Simulation summary

Formula & Symmetry & System & Method & Remark & Result \\
\hline
SnCdNa$_{2}$S$_{4}$ & I$\bar{4}$ & - & r²SCAN and r²SCAN+rVV10 & - & highest polar longitudinal frequency 382 cm-1 \\
YGeCl5 & C2/c & - & r²SCAN+rVV10 & - & calculated band gap 3.4 eV \\
Al$_{2}$Te$_{5}$ & C2/m & vacant Te site, crystallographic site 4i, (x, y, z) = (0.41, 0, 0.12) & r²SCAN+rVV10 with HSE06 band edges & further charges may be stable & zero phonon line (hole capture at charge -1) 0.88 eV; relaxation energy (hole capture at charge -1) 0.38 eV; mean phonon energy (hole capture at charge -1) 11 meV; lower bound on the Huang Rhys factor (hole capture at charge -1) 36.0; classical barrier to nonradiative capture (hole capture at charge -1) 0.16 eV; emission peak if radiative (hole capture at charge -1) 0.50 eV \\
CdSiSb$_{2}$ & I$\bar{4}$2d & Sb-on-Si antisite & hybrid DFT (HSE06) & - & transition level above valence band (+1/0) 0.94 eV; transition level below conduction band (+1/0) 0.00 eV \\
Sr2NiPtAl4 & Amm2 & - & DFT (r2SCAN) & - & states at the Fermi level per eV per atom of its element (Sr 4d) 0.51; states at the Fermi level per eV per atom of its element (Ni 3d) 0.35; states at the Fermi level per eV per atom of its element (Pt 5d) 0.18; states at the Fermi level per eV per atom of its element (Al 3p) 0.43 \\
AlLiSi$_{4}$O$_{10}$ & P2/c & - & DFT (r2SCAN) & - & elastic constant (C46) -10.3 GPa \\
MnMgY$_{2}$O$_{6}$ & C2/m & - & r²SCAN+U & - & elastic constant (C11) 297 GPa; elastic constant (C12) 84.1 GPa; elastic constant (C13) 125 GPa; elastic constant (C22) 309 GPa; elastic constant (C23) 110 GPa; elastic constant (C33) 313 GPa \\
Bi$_{2}$Pb$_{3}$S$_{6}$ & Cmcm & - & BEEF-vdW & from a calculation that gave no moduli & elastic constant C11 81.6 GPa; elastic constant C12 29.5 GPa; elastic constant C13 23.5 GPa; elastic constant C33 78.1 GPa; elastic constant C44 -1.7 GPa; elastic constant C66 25.9 GPa \\
VInI$_{2}$F & P4/mmm & - & r²SCAN+U+rVV10 shifted to the HSE06 gap & - & refractive index at long wavelengths 2.50; electronic permittivity 6.27; refractive index at 589 nm 2.81; birefringence at long wavelengths 0.122; birefringence at 589 nm 0.089; onset of direct absorption at 1 per μm 1.98 eV \\
Os$_{2}$ReW$_{2}$C & P$\bar{6}$m2 & - & DFT (r2SCAN) & - & bulk modulus 383 GPa \\
schreibersite (NiFe$_{2}$P) & - & - & DFT (r2SCAN) & - & plasma frequency 2.16 eV; rms Fermi velocity 1.86 ×10⁵ m/s; resistivity times mean free path 25.5 ×10⁻¹⁶ Ω m²; lowest plasma frequency 1.82 eV; highest plasma frequency 2.72 eV; resistivity times mean free path along best axis 18.8 ×10⁻¹⁶ Ω m² \\
melt-quenched amorphous Si$_{0.75}$Zr$_{0.18}$Al$_{0.07}$O$_{0.786}$N$_{0.786}$ & - & - & r²SCAN with HSE06's shift & a learned potential made the glass & calculated Tauc gap 3.678 eV; refractive index at 633 nm 1.950 \\
BiIn$_{4}$AuNi$_{6}$ & P$\bar{6}$m2 & - & DFT (r2SCAN) & - & density of states within about 0.4 eV of the Fermi level 0.522 states/eV per atom \\
PtMnPbO$_{6}$ & P$\bar{3}$1c & - & DFT (r2SCAN) & - & nearest neighbours (Mn–O) 1.89 Å; nearest neighbours (Pt–O) 1.99 Å; nearest neighbours (Pb–O) 2.22 Å \\
InMg$_{6}$Ba$_{2}$ & C2/m & - & DFT (r2SCAN) & - & nearest neighbours (Mg–In) 2.90 Å; nearest neighbours (Mg–Mg) 2.97 Å; nearest neighbours (Ba–Mg) 3.65 Å \\
UCd$_{2}$Rb$_{2}$Se$_{4}$ & C2/m & - & r²SCAN+rVV10 & - & formation energy -1.1 eV/atom \\
GdRbP$_{2}$Se$_{6}$ & P2$_{1}$ & - & r²SCAN+rVV10 & - & Curie temperature 1.3 K; mean field temperature 3.5 K; Curie Weiss temperature 3.5 K; magnon bandwidth 0.49 meV \\
Mn$_{2}$BaCsI$_{8}$ & P$\bar{3}$ & - & r²SCAN+U+rVV10 & - & states at Fermi level with spin-orbit coupling 0.48 per eV per atom \\
Ca$_{3}$Sr$_{5}$Si$_{4}$ & Pm & - & DFT (r2SCAN) & - & strongest infrared line 200 cm-1; strongest infrared line's intensity 1211 km/mol; total infrared intensity 7854 km/mol; highest polar longitudinal frequency 271 cm-1 \\
KAgPuTe3 & Cmcm & - & r²SCAN+rVV10 & - & hole mass (along c) 1.1 m_e; hole mass (along a) 1.5 m_e; hole mass (along b) 48 m_e \\
CoAu5In2Bi2 & P3m1 & - & DFT (r2SCAN) & - & volume 22 Å³/atom \\
Sc$_{2}$Zn$_{2}$O$_{5}$ & R3m & at 300 kelvin & DFT (r2SCAN) & - & cubic forces at classical thermal displacements percent of harmonic 18; four phonon percent of heat carrying phonons scattering 9; tunnelling percent of conductivity 3 \\
Y$_{4}$C$_{5}$ & Pbam & - & DFT (r2SCAN) & - & density 4.77 g/cm³; energy above competing phases 0 meV/atom; cohesive energy 6.53 eV/atom; states at Fermi level 0.35 per eV per atom \\
IrFeMg$_{2}$As$_{2}$ & P$\bar{1}$ & - & DFT (r2SCAN) & - & sizes of spin moments (with spin-orbit coupling, Fe) 2.77 μB \\